With r2SCAN+rVV10 with HSE06 band edges, we obtain for the tetragonal Ba2SnO4(001)/orthorhombic KAuO2(010) heterojunction a valence band lineup (Ba2SnO4 measured from KAuO2) of -0.43 eV and a conduction band lineup (Ba2SnO4 measured from KAuO2) of 1.09 eV.
With r2SCAN+rVV10 with HSE06 band edges, we obtain for the tetragonal Sr4As2O(001)/tetragonal Sr4P2O(001) heterojunction a valence band lineup (Sr4As2O measured from Sr4P2O) of 0.327 eV and a conduction band lineup (Sr4As2O measured from Sr4P2O) of 0.170 eV.
With r2SCAN+rVV10 with HSE06 band edges, we obtain for the monoclinic Y2SiO5(11-1)/α-BaCu2S2(001) heterojunction a valence band lineup (Y2SiO5 measured from BaCu2S2) of -3.70 eV and a conduction band lineup (Y2SiO5 measured from BaCu2S2) of 0.83 eV.
With r2SCAN+rVV10 with HSE06 band edges, we obtain for R-3m BaTiF6(11-20) on I-42d CuGaS2(101) a valence band lineup (BaTiF6 measured from CuGaS2) of -5.52 eV and a conduction band lineup (BaTiF6 measured from CuGaS2) of -1.06 eV.
With r2SCAN+rVV10 with HSE06 band edges, we obtain for the SiO2(001) (P41212)/cubic CaO(100) heterojunction a valence band lineup (SiO2 measured from CaO) of -0.352 eV and a conduction band lineup (SiO2 measured from CaO) of 1.89 eV.
Calculations on F-43m InSb(110) on C2/c BiO2(11-1) with r2SCAN+rVV10 with HSE06 band edges yield a valence band lineup (InSb measured from BiO2) of 1.80 eV and a conduction band lineup (InSb measured from BiO2) of -0.42 eV.
With r2SCAN+rVV10 with HSE06 band edges, we obtain for the orthorhombic LaFeO3(100)/zinc-blende BeTe(110) heterojunction a valence band lineup (LaFeO3 measured from BeTe) of -2.76 eV and a conduction band lineup (LaFeO3 measured from BeTe) of -1.48 eV.
With r2SCAN+rVV10 with HSE06 band edges, we obtain for the tetragonal Sm2O2Te(101)/hexagonal MoSe2(0001) heterojunction (remark: 4f levels left out) a valence band lineup (Sm2O2Te measured from MoSe2) of 0.446 eV and a conduction band lineup (Sm2O2Te measured from MoSe2) of 1.07 eV.
Calculations on the β-Ag2MoO4(111)/rhombohedral NaLuS2(0001) heterojunction with r2SCAN+rVV10 with HSE06 band edges yield a valence band lineup (Ag2MoO4 measured from NaLuS2) of -0.78 eV and a conduction band lineup (Ag2MoO4 measured from NaLuS2) of -0.53 eV.
With r2SCAN+rVV10 with HSE06 band edges, we obtain for the monoclinic Ca3V2O8(11-2)/orthorhombic CaBr2(010) heterojunction a valence band lineup (Ca3V2O8 measured from CaBr2) of -1.35 eV and a conduction band lineup (Ca3V2O8 measured from CaBr2) of -2.24 eV.
Calculations on the rhombohedral CuRhO2(01-12)/cubic MgRh2O4(100) heterojunction with r2SCAN+rVV10 with HSE06 band edges yield a valence band lineup (CuRhO2 measured from MgRh2O4) of 0.613 eV and a conduction band lineup (CuRhO2 measured from MgRh2O4) of -0.213 eV.
Calculations on the cubic MnS(100)/cubic InAs(110) heterojunction with r2SCAN+rVV10 with HSE06 band edges yield a valence band lineup (MnS measured from InAs) of 0.01 eV and a conduction band lineup (MnS measured from InAs) of 2.53 eV.
Calculations on the tetragonal AgAlS2(101)/hexagonal BN(0001) heterojunction with r2SCAN+rVV10 with HSE06 band edges yield a valence band lineup (AgAlS2 measured from BN) of 0.340 eV and a conduction band lineup (AgAlS2 measured from BN) of -1.99 eV.
With r2SCAN+rVV10 with HSE06 band edges, we obtain for the rhombohedral Sr2NI(0001)/tetragonal Ca4As2O(101) heterojunction a valence band lineup (Sr2NI measured from Ca4As2O) of -2.17 eV and a conduction band lineup (Sr2NI measured from Ca4As2O) of -1.23 eV.
Calculations on the orthorhombic AlGaN2(100) [wurtzite (11-20)]/monoclinic AlGa3N4(010) [wurtzite (11-20)] heterojunction with r2SCAN+rVV10 with HSE06 band edges yield a valence band lineup (AlGaN2 measured from AlGa3N4) of -0.272 eV and a conduction band lineup (AlGaN2 measured from AlGa3N4) of 0.385 eV.
With r2SCAN+rVV10 with HSE06 band edges, we obtain for P4/nmm NdOCl(001) on P41212 TeO2(100) (remark: 4f levels left out) a valence band lineup (NdOCl measured from TeO2) of -1.29 eV and a conduction band lineup (NdOCl measured from TeO2) of 0.52 eV.
With r2SCAN+rVV10 with HSE06 band edges, we obtain for the tetragonal BiOBr(001)/β-ZrMo2O8(001) heterojunction a valence band lineup (BiOBr measured from ZrMo2O8) of 1.21 eV and a conduction band lineup (BiOBr measured from ZrMo2O8) of -0.323 eV.
Calculations on Fm-3m LiCl(100) on F-43m AlAs(100) with r2SCAN+rVV10 with HSE06 band edges yield a valence band lineup (LiCl measured from AlAs) of -4.59 eV and a conduction band lineup (LiCl measured from AlAs) of 1.33 eV.
Calculations on I-42d CuAlSe2(110) on F-43m AlP(110) with r2SCAN+rVV10 with dielectric-dependent hybrid r2SCAN band edges yield a valence band lineup (CuAlSe2 measured from AlP) of 0.40 eV.
With r2SCAN+rVV10 with HSE06 band edges, we obtain for the trigonal Te(10-10)/cubic NbRuSb(110) heterojunction a valence band lineup (Te measured from NbRuSb) of 0.66 eV and a conduction band lineup (Te measured from NbRuSb) of 0.08 eV.
With r2SCAN+rVV10 with HSE06 band edges, we obtain for the rhombohedral TiNb3O6(11-20)/trigonal La2O3(0001) heterojunction a valence band lineup (TiNb3O6 measured from La2O3) of 2.43 eV and a conduction band lineup (TiNb3O6 measured from La2O3) of -1.50 eV.
With r2SCAN+rVV10 with HSE06 band edges, we obtain for the monoclinic HfSe3(001)/rhombohedral RbNdO2(10-14) heterojunction (remark: 4f levels left out) a valence band lineup (HfSe3 measured from RbNdO2) of 0.418 eV and a conduction band lineup (HfSe3 measured from RbNdO2) of -3.54 eV.
With r2SCAN+rVV10 with HSE06 band edges, we obtain for the wurtz-stannite Cu2CdSiSe4(110)/rhombohedral ScCl3(0001) heterojunction a valence band lineup (Cu2CdSiSe4 measured from ScCl3) of 3.50 eV and a conduction band lineup (Cu2CdSiSe4 measured from ScCl3) of -0.07 eV.
With r2SCAN+rVV10 with HSE06 band edges, we obtain for R-3m CaGa2As2(10-14) on P21212 As2SO6(001) a valence band lineup (CaGa2As2 measured from As2SO6) of 5.02 eV and a conduction band lineup (CaGa2As2 measured from As2SO6) of -0.30 eV.
With r2SCAN+rVV10 with HSE06 band edges, we obtain for P63/mmc InGaO3(11-20) on C2/m Al2O3(100) a valence band lineup (InGaO3 measured from Al2O3) of -0.26 eV and a conduction band lineup (InGaO3 measured from Al2O3) of -3.60 eV.
Calculations on the orthorhombic PtF4(100)/monoclinic SrGa4O7(100) heterojunction, fit 2 with r2SCAN+rVV10 with HSE06 band edges yield a valence band lineup (PtF4 measured from SrGa4O7) of -1.12 eV and a conduction band lineup (PtF4 measured from SrGa4O7) of -2.20 eV.
With r2SCAN+rVV10 with HSE06 band edges, we obtain for the tetragonal InGaAs2(112) [zincblende (110)]/tetragonal ZnSnAs2(110) heterojunction, fit 2 (remark: not checked against measurements) a valence band lineup (InGaAs2 measured from ZnSnAs2) of 0.01 eV and a conduction band lineup (InGaAs2 measured from ZnSnAs2) of -0.08 eV.
Calculations on the orthorhombic AlInN2(110) [wurtzite (10-10)]/tetragonal MgF2(101) heterojunction with r2SCAN+rVV10 with HSE06 band edges yield a valence band lineup (AlInN2 measured from MgF2) of 4.35 eV and a conduction band lineup (AlInN2 measured from MgF2) of -2.76 eV.
Calculations on P42/mnm TiO2(110) on Pnma Ca3AsN(110) with r2SCAN+rVV10 with HSE06 band edges yield a valence band lineup (TiO2 measured from Ca3AsN) of -2.94 eV and a conduction band lineup (TiO2 measured from Ca3AsN) of -1.20 eV.
Calculations on the tetragonal K2PdCl4(100)/orthorhombic TlAgTe(100) heterojunction with r2SCAN+rVV10 with HSE06 band edges yield a valence band lineup (K2PdCl4 measured from TlAgTe) of -2.34 eV and a conduction band lineup (K2PdCl4 measured from TlAgTe) of -0.17 eV.
Calculations on Pnnm RuSb2(010) on F-43m CdS(110) with r2SCAN+rVV10 with HSE06 band edges yield a valence band lineup (RuSb2 measured from CdS) of 1.18 eV and a conduction band lineup (RuSb2 measured from CdS) of -0.411 eV.
Calculations on the tetragonal MgSiAs2(110)/tetragonal AgAlSe2(110) heterojunction, fit 2 with r2SCAN+rVV10 (remark: this method missed its lab check) yield a valence band lineup (MgSiAs2 measured from AgAlSe2) of 0.46 eV and a conduction band lineup (MgSiAs2 measured from AgAlSe2) of 0.13 eV.